Simulation summary

orthorhombic ZnSnAsP (I2₁2₁2₁) by HSE06 → a-axis length 5.755 angstrom, b 5.780 angstrom, lattice parameter c 11.56 angstrom, mass per unit volume 5.008 g/cm³, ⟨d_NN⟩ 2.454 angstrom, minimum distance from P to its nearest neighbors 2.403 angstrom
orthorhombic Rb₂TeSe₂ (Cmc2₁) by r2SCAN+rVV10 (remark: without LO-TO splitting) → highest-frequency Γ mode without LO–TO splitting 216 1/cm
orthorhombic CsYZnSe₃ (Cmcm), T/K = 300 by r2SCAN+rVV10 → median heat-carrier MFP 13 nm, median v_g (heat carriers) 1.5 km s⁻¹, median phonon lifetime (heat-carrying modes) 8.8 ps
monoclinic Li₂O₂ (C2/m), S_O defect by r2SCAN with HSE06 band edges (remark: further charges may be stable) → ε(+1/0) − E_v 1.88 eV, E_c − ε(+1/0) 3.02 eV
rhombohedral ReSSe (R3m) by optB88-vdW (remark: without LO-TO splitting) → highest-frequency Γ mode without LO–TO splitting 347 1/cm
Y4O4Se3 (Amm2) by r2SCAN → compression modulus 96 GPa
trigonal RhSF (P3m1) by r2SCAN+rVV10 → mean Bader charge on rhodium atoms 0.81 e, mean Bader charge on sulfur atoms -0.11 e, mean Bader charge on fluorine atoms -0.70 e
cubic In₃GaP₄ (P4̄3m), In 3d5/2 core electrons by HSE06 → E_B measured from E_VBM 441.09 eV
orthorhombic TiPt₄Al₃ (Pmma) by r2SCAN → unscreened plasma frequency 3.09 eV, rms band velocity at the Fermi level 3.57 ×10⁵ m/s, resistivity–mean free path product (ρλ) 20.6 ×10⁻¹⁶ Ω m², lowest free-carrier plasma energy 2.17 eV, max. plasma freq. 3.54 eV, product of bulk resistivity and mean free path (ρ_0λ) along the optimal axis 16.1 ×10⁻¹⁶ Ω m²
rhombohedral Sr₂Cd(PO₄)₂ (R3̄m) by r2SCAN → E_f -2.75 eV per atom
orthorhombic Sr₂ZrO₄ (Pbam), (101) face, O termination above O and Sr, from the bulk band edges by HSE06 → conduction band minimum below the vacuum level 0.20 eV
SbAs5S3Se6 (Cm) by vdW-DF-cx → electron band mass 0.16 m₀
monoclinic LaAu₁₁Al (C2/m) by r2SCAN → minimum gold–aluminum bond distance d_min 2.61 angstrom, nearest-neighbour spacing d(Au–Au) 2.75 angstrom, minimum lanthanum–gold bond distance d_min 3.28 angstrom
Be2SnGeP4 (I-4), Be on Ge's site, in the growth that favours it most by r2SCAN with HSE06 band edges (remark: further charges may be stable) → formation energy E_f of the defect with charge -1 for a Fermi level at the top of the valence band 2.16 eV, formation energy E_f of the defect with charge -2 for a Fermi level at the top of the valence band 2.34 eV
monoclinic La₈Ru₂Rh₃ (C2/m), 99Ru Mössbauer spectrum by r2SCAN → chemical isomer shift of Ru relative to ruthenium metal 0.16 mm/s, e²qQ for Ru -0.38 mm/s, EFG tensor eigenvalue V_zz for Ru -4.93 ×10²¹ V/m², η of the EFG at Ru 0.14
stibioclaudetite (SbAsO₃), N_O defect, 4e site (0.35, 0.64, 0.45) by r2SCAN+rVV10 with HSE06 band edges (remark: further charges may be stable) → 300 K emission peak width (FWHM) for capture of a CBM electron by the 0 charge state 0.52 eV